1. rhombohedral barium hexafluorostannate [R-3m, No. 166]: r2SCAN meta-GGA E_f -3.36 eV atom⁻¹
2. tetragonal Ca2RhH5 [I4mm, No. 107]: HSE06 hybrid DFT computed electronic band gap 1.45 eV
3. ScTiP [P4/nmm], (001) surface, 14.1 Å film: DFT (PBEsol) surface energy per unit area 1.35 J/m2
4. trigonal barium metatantalate [P-31m, No. 162], evaluated at temperature T = 300 K: r2SCAN meta-GGA median group speed of heat-carrying modes in the direction of poorest heat conduction 1.3 km s⁻¹, median phonon scattering time for heat-carrying modes in the direction of poorest heat conduction 8.4 ps
5. rhombohedral bismuth indate [R3c, No. 161], gallium at the indium position (Ga_In), substitution level 1/8: DSH computed maximum gap around the Fermi energy 4.846 eV, computed energy gap between occupied and unoccupied states 4.846 eV
6. Ba2Cl5 [Ibam]: SOGGA mean atomic volume 26.5 A^3/atom
7. orthorhombic La4NiAl3 [Pmm2, No. 25], fixed La4NiGa3 cell: PBEsol+DMFT largest screened d-shell local moment in the paramagnetic phase 0.062 μB, largest equal-time local magnetic moment of any d shell 1.005 μB, quasiparticle mass enhancement 1.034
8. orthorhombic LiGaSi2O6 [C222, No. 21]: MACE-MPA-0+D3(BJ) (machine-learned potential) E_f -2.69 eV atom⁻¹